| formula | space group | system | method | remark | result |
|---|---|---|---|---|---|
| C3N4 | P-6m2 | - | r2SCAN+rVV10 with independent particles and HSE06's gap, where absorption reaches 1 per μm | 0.44 eV above the gap | optical absorption edge taken at α = 1 μm⁻¹ 3.29 eV |
| Ba2InSbO6 | Fm-3m | - | an independent-particle absorption spectrum (r2SCAN, shifted to HSE06's gap) | - | optical absorption edge taken at α = 1 μm⁻¹ 3.17 eV; IPA optical dielectric constant 3.95; polarization anisotropy of the absorption onset 0.00 eV; calculated absorption onset offset E_onset − E_g 0.55 eV |
| perovskite caesium cadmium fluoride | - | gap: own, wavelength: 589, thickness: 500 | r2SCAN with independent particles and r2SCAN's gap, where absorption reaches 1 per μm | by direct transitions alone, 1.23 eV above the indirect gap | optical absorption edge taken at α = 1 μm⁻¹ 5.37 eV |
| F₆GeHg₃ | No. 65 | - | an independent-particle absorption spectrum (r2SCAN, shifted to HSE06's gap) | by direct transitions alone, 0.40 eV above the indirect gap | optical absorption edge taken at α = 1 μm⁻¹ 2.37 eV |
| Br₃CsSi | No. 160 | - | r2SCAN+rVV10 with independent particles and r2SCAN+rVV10's gap, where absorption reaches 1 per μm | - | optical absorption edge taken at α = 1 μm⁻¹ 1.18 eV |
| monoclinic diterbium trioxide | - | gap: HSE06, wavelength: 589, thickness: 500 | PBE with independent particles and HSE06's gap, where absorption reaches 1 per μm | by direct transitions alone, 0.25 eV above the indirect gap | optical absorption edge taken at α = 1 μm⁻¹ 5.82 eV |
| CdGaInTe₄ | No. 82 | - | r2SCAN+rVV10 with independent particles and r2SCAN+rVV10's gap, where absorption reaches 1 per μm | - | optical absorption edge taken at α = 1 μm⁻¹ 1.16 eV |
| KP₃Si₂ | No. 15 | - | r2SCAN+rVV10 with independent particles and HSE06's gap, where absorption reaches 1 per μm | by direct transitions alone, 0.78 eV above the indirect gap | optical absorption edge taken at α = 1 μm⁻¹ 2.45 eV |
| GeO₈ThZr₂ | No. 121 | - | an independent-particle absorption spectrum (r2SCAN, shifted to HSE06's gap) | by direct transitions alone, 0.45 eV above the indirect gap | optical absorption edge taken at α = 1 μm⁻¹ 6.08 eV |
| Ba₃FN₄Re | No. 140 | - | r2SCAN with independent particles and HSE06's gap, where absorption reaches 1 per μm | by direct transitions alone, 0.31 eV above the indirect gap | optical absorption edge taken at α = 1 μm⁻¹ 3.09 eV |
| As₃CsK | No. 69 | - | an independent-particle absorption spectrum (r2SCAN, shifted to HSE06's gap) | by direct transitions alone, 0.11 eV above the indirect gap | optical absorption edge taken at α = 1 μm⁻¹ 0.90 eV |
| sodium sulfhydrate | No. 11 | gap: G0W0, wavelength: 589, thickness: 500 | r2SCAN with independent particles and G0W0's gap, where absorption reaches 1 per μm | - | optical absorption edge taken at α = 1 μm⁻¹ 5.83 eV |
| F₂O₃Rb₆Te₂ | No. 156 | - | r2SCAN with independent particles and HSE06's gap, where absorption reaches 1 per μm | - | optical absorption edge taken at α = 1 μm⁻¹ 3.02 eV |
| zinc pyrosulfate | No. 4 | gap: HSE06, wavelength: 589, thickness: 500 | r2SCAN with independent particles and HSE06's gap, where absorption reaches 1 per μm | 0.94 eV above the gap | optical absorption edge taken at α = 1 μm⁻¹ 7.97 eV |
| F₉Hg₆PTe₄ | No. 87 | - | r2SCAN with independent particles and HSE06's gap, where absorption reaches 1 per μm | 0.40 eV above the gap | optical absorption edge taken at α = 1 μm⁻¹ 3.51 eV |
| AlBaFGe | No. 156 | - | r2SCAN+rVV10 with independent particles and HSE06's gap, where absorption reaches 1 per μm | by direct transitions alone, 0.82 eV above the indirect gap | optical absorption edge taken at α = 1 μm⁻¹ 1.75 eV |
| GaLuSSe | No. 160 | - | r2SCAN with independent particles and HSE06's gap, where absorption reaches 1 per μm | by direct transitions alone, 1.37 eV above the indirect gap | optical absorption edge taken at α = 1 μm⁻¹ 2.96 eV |
| Mo₃S₄Se₂ | No. 63 | - | r2SCAN+rVV10 with independent particles and HSE06's gap, where absorption reaches 1 per μm | by direct transitions alone, 0.70 eV above the indirect gap | optical absorption edge taken at α = 1 μm⁻¹ 2.07 eV |
| HgMg₂Te₃ | No. 44 | - | r2SCAN+rVV10 with independent particles and r2SCAN+rVV10's gap, where absorption reaches 1 per μm | - | optical absorption edge taken at α = 1 μm⁻¹ 1.76 eV |
| CrO₂Sr | No. 123 | gap: own, wavelength: 589, thickness: 500 | r2SCAN+U+rVV10 with independent particles and r2SCAN+U+rVV10's gap, where absorption reaches 1 per μm | by direct transitions alone, 0.58 eV above the indirect gap | optical absorption edge taken at α = 1 μm⁻¹ 1.57 eV |
| TlAgS | Cmcm | gap: HSE06, wavelength: 589, thickness: 500 | r2SCAN with independent particles and HSE06's gap, where absorption reaches 1 per μm | by direct transitions alone, 0.27 eV above the indirect gap | optical absorption edge taken at α = 1 μm⁻¹ 1.75 eV |
| MgSiSr | No. 62 | gap: HSE06, wavelength: 589, thickness: 500 | r2SCAN with independent particles and HSE06's gap, where absorption reaches 1 per μm | by direct transitions alone, 0.21 eV above the indirect gap | optical absorption edge taken at α = 1 μm⁻¹ 0.57 eV |
| F₈Hg₃O₂Ta₂ | No. 2 | - | r2SCAN+rVV10 with independent particles and HSE06's gap, where absorption reaches 1 per μm | by direct transitions alone, 0.03 eV above the indirect gap | optical absorption edge taken at α = 1 μm⁻¹ 2.24 eV |
| BeK₂Na₂P₂ | No. 166 | gap: HSE06, wavelength: 589, thickness: 500 | r2SCAN with independent particles and HSE06's gap, where absorption reaches 1 per μm | - | optical absorption edge taken at α = 1 μm⁻¹ 2.27 eV |